| Compound | Space group | Method | EPC constant λ calculated with r2SCAN |
|---|---|---|---|
| orthorhombic Ti4SiC2 | Cmcm, #63 | linear response in r²SCAN | 0.31 |